First-principles data

| compound | space group | system | functional | remark | result |
|---|---|---|---|---|---|
| CdxMg1−xSe (x = 0.75) | P63mc | random alloy | r2SCAN+rVV10 | - | mixing energy 2.0 meV/atom; interaction parameter 0.022 eV per shared site; density 5.06 g/cm³; volume above Vegard's law -0.1 % |
| MoGeO2 | C2/m | -3% biaxial strain in the (010) plane | HSE | - | lowest optical phonon at the zone centre (negative if imaginary) 67.41 cm⁻¹ |
| MoAmO5 | P21/c | - | r²SCAN | - | theoretical least direct gap 0.55 eV; theoretical band gap with spin-orbit coupling 0.33 eV |
| SrNi2GeAs | I4mm | - | r²SCAN | - | formation energy -0.6 eV/atom |
| BaAg2SnSeS3 | P1 | - | r2SCAN and r2SCAN+rVV10 | signs depend on the cell's orientation | Pockels coefficient (r43) 4.31 pm/V; Pockels coefficient (r53) 3.48 pm/V; Pockels coefficient (r22) -2.49 pm/V; Pockels coefficient (r11) -2.41 pm/V; Pockels coefficient (r32) 2.04 pm/V; Pockels coefficient (r21) 1.86 pm/V |
| BiMg4SbN6 | Cm | - | r²SCAN | - | electron effective mass 0.22 m_e |
| AuKO2 | Pmmm | absolute temperature 300 K | r²SCAN | - | median free path (heat carriers) 18 nm; median speed (heat carriers) 4.0 km/s; median lifetime (heat carriers) 4.9 ps |
| Si–Y–O–N glass (36.2 at.% Si, 4 at.% Y, 22.1 at.% O and 37.6 at.% N) | - | - | r2SCAN+rVV10 | a learned potential made the glass; this method failed its lab check; its conductivities tend to be low | Allen-Feldman thermal conductivity at 300 K 1.04 W/(m K); thermal diffusivity at 300 K 0.534 mm²/s |
| AlCuNiTa | F-43m | - | r²SCAN | - | nearest neighbours (Ni–Al) 2.59 Å; nearest neighbours (Ta–Cu) 2.59 Å |
| α-Ge | - | (V_Ge–C_Ge) defect complex | HSE | shallow levels aren't counted | highest stable charge 0 e; lowest stable charge -3 e |
| AgNaPo | P4/nmm | - | r2SCAN+rVV10 | - | energy above hull 0.0 meV/atom; cohesive energy 2.74 eV/atom; density 7.05 g/cm³; formation energy with spin-orbit coupling -0.430 eV/atom |
| KPaN2 | R-3m | - | r²SCAN | - | electron density of states mass 2.9 m_e; effective density of conduction states at 300 K 1.2e+20 per cm³; distance to the next conduction band 0.96 eV; hole mass 1.1 m_e; hole density of states mass 3.2 m_e; effective density of valence states at 300 K 1.5e+20 per cm³ |
| Al2Co3V | P4/mmm | - | r²SCAN | - | formation energy -0.4 eV/atom |
| Mo2V4ZrHfC6 | Pm | at the lattice parameters of HfZrTa4Mo2C6 | r²SCAN | - | density of states within about 0.4 eV of the Fermi level 0.617 states/eV per atom |
| BeCd3S4 | I-42m | Ni_Cd, 2a site at (0, 0, 0) | HSE | - | transition level above valence band (0/-1) 2.20 eV; transition level below conduction band (0/-1) 0.51 eV |
| Ti2K6O7 | P21/c | - | r²SCAN | - | electron mass (at 24° from the normal to the bc plane) 0.58 m_e; electron mass (along b) 0.59 m_e; electron mass (at 4° from [10−1]) 0.66 m_e |